| crystal | space group | case | method | remark | result |
|---|---|---|---|---|---|
| V4Cr3Co | Pmmm, No. 47 | - | r2SCAN meta-GGA | - | μ_0M_s 0.14 T; electron spin polarisation at ε_F -27 % |
| schafarzikite-type MgSb2O4 | - | F_O center, lattice site 8h, frac. coords 0.13 0.4 0, in the growth limit where the defect forms most readily | r2SCAN with HSE06 band edges | - | formation energy E_f of the defect with charge +1 for a Fermi level at the top of the valence band -1.56 eV; formation energy E_f of the defect with charge 0 for a Fermi level at the top of the valence band 1.37 eV; formation energy E_f of the defect with charge -1 for a Fermi level at the top of the valence band 4.59 eV |
| lithium indium tungstate | C2/c, No. 15 | T = 600 K | r2SCAN meta-GGA | - | κ_L along a in a single 100 nm grain 1.9 W m-1 K-1; phonon thermal conductivity in the b direction inside one 100 nm grain 1.4 W m-1 K-1; c-axis lattice thermal conductivity of a single 100 nm grain 2.5 W m-1 K-1 |
| CdSiSb2 | I-42d | - | r2SCAN+rVV10 | - | κ_ph,a (300 K, r2SCAN BTE) 6.07 W m-1 K-1; BTE-calculated b-direction phonon thermal conductivity κ_ph at 300 K in r2SCAN 6.07 W m-1 K-1; c-axis lattice thermal conductivity at 300 K from the Boltzmann transport equation with r2SCAN 5.54 W m-1 K-1; phonon mean free path at which the normalized cumulative κ_L reaches 0.5 (BTE with r2SCAN, T = 300 K) 176.7 nm; direction-averaged phonon thermal conductivity of the isotopically pure crystal at 300 K from the Boltzmann transport equation with r2SCAN 5.99 W m-1 K-1; Γ_4ph/Γ_total of heat-carrying phonons at 300 K (r2SCAN, BTE) 21.0 % |
| ordered Ta0.75Nb0.25W | P4/mmm, No. 123 | - | LAK | - | average volume per atom 17.4 A^3/atom |
| Sc2CuSe | Cmcm, No. 63 | - | r2SCAN meta-GGA | - | hyperbolic spectral bandwidth Δ(ħω) 0.00 eV; mean interband ε″ (800–2500 nm) 29 |
| stillwellite-type lanthanum borogermanate | P3_1, No. 144 | - | r2SCAN meta-GGA | signs depend on the cell's orientation | ionic contribution to the Pockels coefficient r33 0.21 pm/V; ionic contribution to the Pockels coefficient r11 -0.16 pm/V; ionic contribution to the Pockels coefficient r22 -0.24 pm/V; ionic contribution to the Pockels coefficient r51 -0.15 pm/V; ionic contribution to the Pockels coefficient r41 -0.19 pm/V; ionic contribution to the Pockels coefficient r13 0.09 pm/V |
| Nb4SnGeC2 | P-6m2 | - | r2SCAN meta-GGA | metallic, and in good metals electrons carry most of the heat | B/G 2.14; longitudinal sound velocity 6.09 km/s; transverse sound velocity 3.27 km/s; Debye velocity 3.65 km/s; Debye temperature T_D 439 K; κ_ph,min 1.1 W m-1 K-1 |